{"formula": "SrMn3O4", "sg": "P2/m", "xc": "hybrid DFT (HSE06)", "volume [Å3/atom]": 12}
{"formula": "calcite-type vanadium(III) borate", "case": "start: r²SCAN", "xc": "G0W0 from r²SCAN", "CBM exchange splitting ΔEex (G₀W₀/r²SCAN) [eV]": 1.33, "spin splitting ΔE_VBM (G₀W₀/r²SCAN) [eV]": 2.98}
{"formula": "Tb2Al3Ge4", "sg": "Cmce", "xc": "DFT-PBEsol", "ρ [g/cc]": 6.74, "energy relative to competing phases [meV/atom]": 3, "density of states at the Fermi level [per eV per atom]": 0.26}
{"formula": "NaAlSiO4", "sg": "C2", "xc": "DFT-PBEsol", "effective mass of electrons [mₑ]": 0.48}
{"formula": "Zn2Si2As3P", "sg": "C2", "case": "at 600 K", "xc": "DFT (r2SCAN)", "intragrain lattice thermal conductivity along a for a grain size of 100 nm [W/(m·K)]": 3.9, "lattice contribution to the thermal conductivity along b within one grain of size 100 nm [W/(m·K)]": 4.4, "lattice thermal conductivity κL of an individual 100 nm crystallite along the c axis [W/(m·K)]": 4.3}
{"formula": "K2CdTe2", "sg": "Ibam", "xc": "r²SCAN+rVV10", "hole effective mass along [010] [mₑ]": 1.5, "a-axis hole effective mass [mₑ]": 1.5, "hole mass parallel to the c-axis [mₑ]": 2.1}
{"formula": "TiTc", "sg": "Pm-3m", "xc": "DFT (r2SCAN)", "superconducting pairing gap [meV]": 0.13, "superconducting London penetration depth [nm]": 31, "superconducting coherence length [nm]": 710, "Sommerfeld constant γ including the electron-phonon factor (1 + λ) [mJ/(K² mol of formula units)]": 5.3, "density of states at the Fermi level for both spins [per eV per atom]": 0.78, "plasma energy ħω_p [eV]": 7.7}
{"formula": "In6Ga8Sn", "sg": "R-3", "xc": "DFT (r2SCAN)", "plasma energy [eV]": 6.83, "vF,rms [×10⁵ m/s]": 10.1, "ρ0λ product [×10⁻¹⁶ Ω m²]": 11.5, "ωp,min [eV]": 6.66, "plasma frequency along the direction where it is highest [eV]": 6.91, "electrical resistivity times electron mean free path (ρ·λ) for transport along the best axis [×10⁻¹⁶ Ω m²]": 11.3}
{"formula": "CrTa2SeS5", "sg": "Cm", "xc": "r²SCAN+rVV10", "EFG tensor eigenvalue Vzz for Cr [×10²¹ V/m²]": 0.54, "EFG asymmetry parameter η at the Cr site": 0.32, "magnitude of the Cr quadrupole coupling constant [MHz]": 1.95, "highest nuclear quadrupole resonance frequency of chromium [MHz]": 0.994, "EFG tensor eigenvalue Vzz for Ta [×10²¹ V/m²]": -22.9, "EFG asymmetry parameter η at the Ta site": 0.17}
{"formula": "P21/c Pd7Se2(001) on Pm-3m KMgH3(110)", "xc": "r²SCAN+rVV10", "shortest nearest-neighbour distance across the interface [Å]": 1.66, "interface dipole potential [eV]": 2.07}
{"formula": "LiMnVF6", "sg": "P321", "xc": "r²SCAN+U", "fully spin-polarised energy range at the top of the valence band [eV]": 0.42, "CBM offset between the two spin channels [eV]": 1.27}
{"formula": "CuNbO3", "sg": "C2/m", "case": "substitutional chlorine impurity at the oxygen site (ClO), site 4i at 0.32 0 0.98", "xc": "hybrid DFT (HSE06)", "remark": "further charges may be stable", "E(1+/0) - E_VBM [eV]": 1.54, "donor ionization energy (1+/0) [eV]": 0.67}
{"formula": "C17H17ClO4", "sg": "P-1", "xc": "r²SCAN+rVV10", "mean Bader effective charge QB of C [e]": 0.21, "mean Bader effective charge QB of H [e]": 0.09, "mean Bader effective charge QB of O [e]": -1.19, "mean Bader effective charge QB of Cl [e]": -0.27}
{"formula": "AgIn3As2S2", "sg": "P-4m2", "xc": "HSE06+SOC", "intrinsic electron or hole concentration at 600 K [cm⁻³]": 1.6e+16, "intrinsic electron or hole concentration at 900 K [cm⁻³]": 3.1e+17}
{"formula": "substitutional In on the Si site at the MoSi2(001)/Si(110) interface", "case": "1.59×10¹⁴ per cm²", "xc": "DFT (r2SCAN)", "remark": "the contact is strongly strained; the reference site may not be converged; an idealized interface; this method failed its lab check", "energy of segregation from the silicon interior to the interface [eV]": -1.43, "dopant energy at the interface relative to that in bulk MoSi2 [eV]": -2.08, "partitioning energy (bulk MoSi2 minus bulk Si) [eV]": 0.65}
{"formula": "Ba2YInTe5", "sg": "Cmc21", "xc": "r²SCAN+SOC", "remark": "The undoped crystal's own electrons and holes change the coefficient by 10 μV/K or more up to 10¹⁸ per cm³ at 900 K, and the second set's often at heavier doping and lower temperature too. Those values hang on the gap, and on giving electrons and holes the same relaxation time. r2SCAN usually makes a gap too narrow. HSE06 gives these bands a gap of 1.14 eV", "intrinsic σ/τ along the a axis at 600 K [×10¹⁸ per Ω m s]": 0.0015, "intrinsic σ/τ along the a axis at 900 K [×10¹⁸ per Ω m s]": 0.046, "intrinsic σ/τ along b at 600 K [×10¹⁸ per Ω m s]": 0.00045, "intrinsic σ/τ along b at 900 K [×10¹⁸ per Ω m s]": 0.011, "undoped electrical conductivity over relaxation time along the c axis at 600 K [×10¹⁸ per Ω m s]": 0.00089, "undoped electrical conductivity over relaxation time along the c axis at 900 K [×10¹⁸ per Ω m s]": 0.026}
{"formula": "Ba2PdH4", "sg": "Pnma", "case": "mobile holes (h⁺)", "xc": "r²SCAN+SOC", "maximum PF/τ at 300 K [×10¹⁰ W/(m K² s)]": 14, "maximum PF/τ at 600 K [×10¹⁰ W/(m K² s)]": 23, "maximum PF/τ at 900 K [×10¹⁰ W/(m K² s)]": 26}
{"formula": "Ca2BiPdO6", "sg": "P21/c", "xc": "DFT (r2SCAN)", "modulus of elasticity in shear [GPa]": 60.4, "E-modulus [GPa]": 159, "Poisson's ratio σ": 0.32, "ρ [g/cc]": 6.39, "modulus of hydrostatic compression [GPa]": 145, "AU": 0.28}
{"formula": "SiC(110) (zinc blende structure) with an Ag(111) overlayer", "xc": "r²SCAN+rVV10 with HSE06 band edges", "Schottky barrier Φn [eV]": 0.65, "measured": "Ag on SiC (6H): Schottky barrier for electrons 1.1 eV (300 K, n-type, C face, I-V)"}
{"formula": "a-Ta–Si–O (22.5 at.% Ta, 7.1 at.% Si and 70.4 at.% O)", "xc": "r²SCAN+rVV10", "remark": "a learned potential made the glass; this method failed its lab check; its conductivities tend to be low", "Allen-Feldman thermal conductivity at 300 K [W/(m·K)]": 0.614, "thermal diffusivity coefficient at 300 K [mm²/s]": 0.304}
{"formula": "Pd8Ga2Te", "sg": "C2/m", "xc": "DFT (r2SCAN)", "stiffness matrix element C46 [GPa]": 5.0}
{"formula": "ScVPt2Sn2", "sg": "Pmn21", "case": "(011) face, ScPt0.5 (out of ScPtSn) termination above Sn, from the bulk band edges", "xc": "DFT (r2SCAN)", "surface ionisation energy [eV]": 3.3}
{"formula": "SrMg4Ge2", "sg": "P42/mnm", "xc": "DFT (r2SCAN)", "number of 4s electrons per germanium atom in filled states": 1.8, "occupied Ge 4s band centre relative to EF [eV]": -8.52, "number of 4p electrons per germanium atom in filled states": 4.4, "occupied Ge 4p band centre relative to EF [eV]": -2.37}
{"formula": "MoNb5N6", "sg": "P-62m", "xc": "PET-OMat-S (machine-learned potential)", "K0 [GPa]": 329}